Simulation summary

## CaAgP (P6₃/mmc, no. 194)
PBEsol results
entropy at 298.15 K: 105.36 J/(mol K)

## Sc₄SiTe₃ (P2/c, no. 13)
r²SCAN+rVV10, harmonic, at constant volume results
harmonic heat capacity at 298 K by r2SCAN: 187.2 J/(mol K)